Simulation summary

Measurements on ZnTe (F-43m) find a linear thermal expansion coefficient of 8.19 10⁻⁶/K (cubic, 283 K), a Grüneisen parameter of 0.07 (zincblende, low-temperature limit, from thermal expansion), a heat capacity of 51 J/(mol K) (cubic, 300 K) and a standard entropy of 82.12 J/(mol K) (298 K, from fit to measured heat capacities, calorimetry). DFT-PBEsol predicts that zinc-blende ZnTe has a mean linear thermal expansion coefficient at 300 K of 7.832 10⁻⁶/K, a mean Grüneisen parameter at 300 K of 0.833, a heat capacity at constant pressure at 300 K of 48.36 J/(mol K) and an entropy at 298.15 K of 81.98 J/(mol K).

PBEsol, harmonic predicts that BaPdBi in P63/mmc has a ratio of the lowest phonon gap's upper edge to its lower (1 if there is no gap) by PBEsol of 1.08, a zero-point energy by PBEsol of 15.2 meV per atom and a vibrational entropy at 298 K by PBEsol of 156.0 J/(mol K).

a learned potential, quasi-harmonic to first order, at constant pressure, on a structure that the potential relaxed and DFT didn't gives Li2 Ni1 O3 in C2/m a heat capacity at constant pressure at 300 K by a learned potential of 108.0 J/(mol K).

r2SCAN, harmonic gives Ca2Pd2Cd in Immm (element: Cd) a ratio of the lowest phonon gap's upper edge to its lower (1 if there is no gap) by r2SCAN of 1, a zero-point energy by r2SCAN of 22.9 meV per atom, a vibrational entropy at 298 K by r2SCAN of 202.5 J/(mol K), a mean frequency of Cd's vibrations by r2SCAN of 104 cm⁻¹, a mean force constant of Cd by r2SCAN of 88 N/m and a root-mean-square displacement of Cd along one axis at 0 K by r2SCAN of 0.0426 Å.

a learned potential, harmonic, on a structure that the potential relaxed and DFT didn't gives As1 Rb1 Sr1 in R-3m (element: Sr) a ratio of the lowest phonon gap's upper edge to its lower (1 if there is no gap) by a learned potential of 1.06, a zero-point energy by a learned potential of 18.4 meV per atom, a vibrational entropy at 298 K by a learned potential of 136.8 J/(mol K), a mean frequency of Sr's vibrations by a learned potential of 107 cm⁻¹ and a root-mean-square displacement of Sr along one axis at 298 K by a learned potential of 0.120 Å.

PBEsol, harmonic, at constant volume gives RbMo3Te3 in P63/m a harmonic heat capacity at 298 K by PBEsol of 165.9 J/(mol K).

a learned potential, harmonic, on a structure that the potential relaxed and DFT didn't predicts that Ir2 Se3 Sn1 in Pm (element: Sn) has a ratio of the lowest phonon gap's upper edge to its lower (1 if there is no gap) by a learned potential of 1, a zero-point energy by a learned potential of 32.1 meV per atom, a vibrational entropy at 298 K by a learned potential of 194.4 J/(mol K), a mean frequency of Sn's vibrations by a learned potential of 158 cm⁻¹ and a root-mean-square displacement of Sn along one axis at 298 K by a learned potential of 0.070 Å.

a learned potential, harmonic, on a structure that the potential relaxed and DFT didn't predicts that Ca3 Li4 Si4 in Immm has a ratio of the lowest phonon gap's upper edge to its lower (1 if there is no gap) by a learned potential of 1.13, a zero-point energy by a learned potential of 43.8 meV per atom and a vibrational entropy at 298 K by a learned potential of 289 J/(mol K).